{"formula": "tricalcium silicate", "sg": "P6₃mc, No. 186", "case": "for T = 300 K", "xc": "DFT (r2SCAN)", "cubic forces at classical thermal displacements percent of harmonic": 15, "four phonon percent of heat carrying phonons scattering": 10, "tunnelling percent of conductivity": 12}
{"formula": "beta-PbO2", "sg": "P42/mnm", "case": "at 300 K", "xc": "DFT (r2SCAN)", "cubic forces at classical thermal displacements percent of harmonic": 16, "four phonon percent of heat carrying phonons scattering": 11, "tunnelling percent of conductivity": 2}
{"formula": "low-temperature tetragonal La₂NiO₄", "case": "for T = 300 K", "xc": "r2SCAN+U", "cubic forces at classical thermal displacements percent of harmonic": 14, "four phonon percent of heat carrying phonons scattering": 11, "tunnelling percent of conductivity": 25}
{"formula": "GaCrS3", "sg": "C2/c", "case": "at 600 K", "xc": "DFT (r2SCAN)", "cubic forces at classical thermal displacements percent of harmonic": 23, "four phonon percent of heat carrying phonons scattering": 16, "tunnelling percent of conductivity": 10}
{"formula": "Cu2GeSe3", "sg": "Cc", "case": "at 300 K", "xc": "DFT (r2SCAN)", "cubic forces at classical thermal displacements percent of harmonic": 23, "four phonon percent of heat carrying phonons scattering": 12}
{"formula": "sodium monouranate", "sg": "Pbam, No. 55", "case": "for T = 300 K", "xc": "DFT (r2SCAN)", "cubic forces at classical thermal displacements percent of harmonic": 16, "four phonon percent of heat carrying phonons scattering": 16, "tunnelling percent of conductivity": 8}
{"formula": "TaOBr₂Cl", "sg": "C2/m, No. 12", "case": "for T = 300 K", "xc": "r2SCAN+rVV10", "cubic forces at classical thermal displacements percent of harmonic": 17, "four phonon percent of heat carrying phonons scattering": 16, "tunnelling percent of conductivity": 4}
{"formula": "La3AgGeS7", "sg": "P63", "case": "at 600 K", "xc": "DFT (r2SCAN)", "cubic forces at classical thermal displacements percent of harmonic": 25, "four phonon percent of heat carrying phonons scattering": 13, "tunnelling percent of conductivity": 21}
{"formula": "Al₂Te₂Se", "sg": "Imm2, No. 44", "case": "for T = 600 K", "xc": "r2SCAN+rVV10", "cubic forces at classical thermal displacements percent of harmonic": 25, "four phonon percent of heat carrying phonons scattering": 27, "tunnelling percent of conductivity": 3}
{"formula": "GeIrSe", "sg": "P2₁, No. 4", "case": "for T = 300 K", "xc": "DFT (r2SCAN)", "cubic forces at classical thermal displacements percent of harmonic": 13, "four phonon percent of heat carrying phonons scattering": 2, "tunnelling percent of conductivity": 0.00}
{"formula": "Pb₂CdTeO₆", "sg": "C2/c, No. 15", "case": "for T = 300 K", "xc": "DFT (r2SCAN)", "cubic forces at classical thermal displacements percent of harmonic": 15, "four phonon percent of heat carrying phonons scattering": 14, "tunnelling percent of conductivity": 33}
{"formula": "AgIn3Sb2Te2", "sg": "P-4m2", "case": "at 600 K", "xc": "r2SCAN+rVV10", "cubic forces at classical thermal displacements percent of harmonic": 30, "four phonon percent of heat carrying phonons scattering": 44, "tunnelling percent of conductivity": 11}
{"formula": "CeZnSbO", "sg": "P4/nmm, No. 129", "case": "for T = 300 K", "xc": "DFT (r2SCAN)", "cubic forces at classical thermal displacements percent of harmonic": 19, "four phonon percent of heat carrying phonons scattering": 12, "tunnelling percent of conductivity": 6}
{"formula": "SrSbO₂F", "sg": "P2₁/m, No. 11", "case": "for T = 300 K", "xc": "DFT (r2SCAN)", "cubic forces at classical thermal displacements percent of harmonic": 16, "four phonon percent of heat carrying phonons scattering": 16, "tunnelling percent of conductivity": 11}
{"formula": "SrRuO₄", "sg": "I4₁/a, No. 88", "case": "for T = 300 K", "xc": "DFT (r2SCAN)", "cubic forces at classical thermal displacements percent of harmonic": 18, "four phonon percent of heat carrying phonons scattering": 11, "tunnelling percent of conductivity": 22}
{"formula": "BSeF", "sg": "P3m1, No. 156", "case": "for T = 600 K", "xc": "r2SCAN+rVV10", "cubic forces at classical thermal displacements percent of harmonic": 21, "four phonon percent of heat carrying phonons scattering": 44, "tunnelling percent of conductivity": 3}